First-principles data

According to r2SCAN+U, CuMgP$_{2}$O$_{7}$ (P2$_{1}$/c) has a unit cell volume (44 atoms) of 473.4 Å³.

At the GFN1-xTB (tight binding) level, α-tin (Fd$\bar{3}$m) shows a volume of the conventional unit cell (8 atoms) of 275.5 Å³.

According to r2SCAN, Ho$_{4}$Mg$_{3}$Ni$_{2}$ (P2/m) has a conventional cell volume (Z = 1) of 210.2 Å³.

At the PBEsol level, Ta$_{4}$C$_{2}$SbAs (P$\bar{6}$m2) shows a cell volume of 117.4 Å³ and a number of atoms in the cell of 8.

According to PBEsol, AgFe2GaTe4 (Aem2) (remark: not the ground state) has a unit-cell volume of 881.5 Å³ and a number of formula units Z of 4.

At the PET-OMat-S (machine-learned potential) level, Al2AsSb (R3m) shows a volume of the conventional unit cell (hexagonal axes) of 321.7 Å³, a number of formula units Z of 3 and a volume per atom of 26.80 Å³.

At the rev-vdW-DF2 level, Ba2MgS2BrCl (I4mm) (remark: doubtful: the cell isn't fully relaxed) shows a unit cell volume (Z = 2) of 408.4 Å³.

According to PBE, Sc2BeC2 (I4/mmm) has a unit cell volume (Z = 2) of 126.9 Å³.

According to PBEsol, scandium monosulfide (P$\bar{6}$m2) has a cell volume V of 34.89 Å³ and a number of formula units Z of 1.

According to MACE-MPA-0 (machine-learned potential), Li2CdIn (F-43m) has a volume of the unit cell (16 atoms) of 307.7 Å³ and a volume per atom of 19.23 Å³.

At the PET-MAD-S 1.6 (machine-learned potential) level, PbGe$_{2}$F$_{6}$ (C2/m) shows a conventional cell volume (Z = 2) of 308.1 Å³.

At the PET-OMat-S (machine-learned potential) level, TiWCo$_{2}$Si$_{4}$ (P2/m) shows a conventional cell volume (Z = 1) of 105.6 Å³ and a volume per atom of 13.20 Å³.

According to r2SCAN+D3(BJ)-ATM+SOC, V2W4C3N3 (P3m1) has a cell volume of 117.6 Å³ and a number of atoms in the cell of 12.

At the MACE-MPA-0 (machine-learned potential) level, WMo$_{3}$N$_{4}$ (Fmm2) shows a volume of the conventional unit cell of 635.7 Å³ and a number of formula units Z of 8.

At the r2SCAN+rVV10 level, Ta$_{2}$Co$_{2}$AlSb (I$\bar{4}$2d) shows a volume of the unit cell (24 atoms) of 390.5 Å³.

At the r2SCAN level, Mo2SnGe (R3m) shows a unit cell volume (hexagonal axes, 12 atoms) of 205.4 Å³.

According to PBEsol, rutile HfO2 (P42/mnm) has a unit-cell volume (6 atoms) of 74.88 Å³.

At the PBEsol level, AgTlS$_{2}$ (C2/m) shows a unit cell volume of 159.1 Å³ and a number of formula units Z of 2.

At the vdW-DF level, LaRu$_{3}$Si$_{2}$ (P6/mmm) shows a unit cell volume (6 atoms) of 105.8 Å³.

At the PBEsol level, Sc3TaCo4 (P4/mmm) shows a volume of the unit cell of 115.4 Å³ and a number of atoms in the cell of 8.

According to r2SCAN+rVV10, Sb$_{4}$Se$_{5}$S (P2$_{1}$/m) has a cell volume of 549.8 Å³ and a number of formula units Z of 2.

According to r2SCAN, ordered Sc$_{0.5}$In$_{0.5}$N (P2/m) has a cell volume V of 536.0 Å³ and a number of atoms in the cell of 40.

According to PBE, AgCuAu$_{2}$Sn$_{2}$ (Cmcm) has a cell volume of 478.9 Å³ and a number of formula units Z of 4.

According to r2SCAN, half-Heusler HfRuSb has a conventional cell volume (12 atoms) of 248.0 Å³.

According to PBEsol, L12 Fe$_{3}$Ga has a volume of the unit cell of 46.59 Å³ and a number of atoms in the cell of 4.

At the PBEsol level, SrZnOTe (Cmc2$_{1}$) shows a unit cell volume (Z = 4) of 369.3 Å³.

According to r2SCAN, Y$_{2}$FeSn$_{2}$ (C2/m) has a cell volume of 483.8 Å³, a number of atoms in the cell of 20 and a volume per atom of 24.19 Å³.

At the r2SCAN level, CoIrBe2 (Fm-3m) shows a cell volume V (16 atoms) of 157.8 Å³ and a volume per atom of 9.860 Å³.

At the PBEsol level, Ca2ZrTiO6 (P4/mmm) shows a cell volume V (10 atoms) of 126.1 Å³.

According to PET-MAD-S 1.6 (machine-learned potential), GaAl4P2As3 (Imm2) has a conventional cell volume of 438.0 Å³ and a number of formula units Z of 2.

According to r2SCAN, K2CuF2Br2 (C2/m) has a cell volume of 314.5 Å³ and a number of formula units Z of 2.

At the PET-OMAD-S (machine-learned potential) level, Li$_{2}$Zn (R3m) shows a unit-cell volume (hexagonal axes, 9 atoms) of 141.7 Å³.